Computed values

| crystal | space group | method | result |
|---|---|---|---|
| KLi₂Sb | Pmmn, no. 59 | MACE-MPA-0 (machine-learned potential) | conventional cell volume 222.4 Å³; number of formula units Z 2 |
| ZrRuO4 | I41md | PBEsol | conventional cell volume 276.4 Å³; number of formula units Z 4; volume per atom 11.52 Å³ |
| C₂₄H₃₂N₆NiO₁₂ | P-1, no. 2 | r2SCAN+rVV10 | conventional cell volume 650.2 Å³; number of atoms in the cell 75 |
| Ni8FeCo | Cmmm | r2SCAN | conventional cell volume 213.6 Å³; number of atoms in the cell 20 |
| Hf₂PtS₄Se₂ | P-3m1, no. 164 | rev-vdW-DF2 | conventional cell volume 195.6 Å³; number of formula units Z 1 |
| PdRuTe4 | P21/c | r2SCAN | conventional cell volume 283.0 Å³; number of formula units Z 2 |
| ZrS₂ | P2₁/m, no. 11 | MACE-MPA-0 (machine-learned potential) | conventional cell volume (Z = 2) 125.3 Å³; volume per atom 20.88 Å³ |
| BaPd₃Sn | Imma, no. 74 | r2SCAN | conventional cell volume 481.0 Å³; number of atoms in the cell 20 |
| Bi2SbAs | Fd-3m | r2SCAN+rVV10 | conventional cell volume 1855 Å³; number of formula units Z 16; volume per atom 28.98 Å³ |
| Ca₂AuMg | P4/mmm, no. 123 | LDA | conventional cell volume (4 atoms) 96.15 Å³ |
| Cs₂KSbI₆ | Fm-3m, no. 225 | PET-OMat-S (machine-learned potential) | conventional cell volume 2119 Å³; number of atoms in the cell 40; volume per atom 52.98 Å³ |
| TiRuRhIn | P4/mmm, no. 123 | r2SCAN | conventional cell volume 246.7 Å³; number of atoms in the cell 16; volume per atom 15.42 Å³ |
| ScHfSi₂ | P2₁/m, no. 11 | r2SCAN | conventional cell volume 139.0 Å³; number of atoms in the cell 8; volume per atom 17.38 Å³ |
| ordered Mg₀.₇₅Zn₀.₂₅O | C2/m, no. 12 | MACE-MPA-0 (machine-learned potential) | conventional cell volume (16 atoms) 156.1 Å³ |
| zinc-blende SnC | F-43m | PBE | conventional cell volume 135.0 Å³; number of atoms in the cell 8; volume per atom 16.88 Å³ |
| Sr₃CoPtO₆ | R-3c, no. 167 | PET-OMat-S (machine-learned potential) | conventional cell volume (hexagonal axes, 66 atoms) 920.9 Å³ |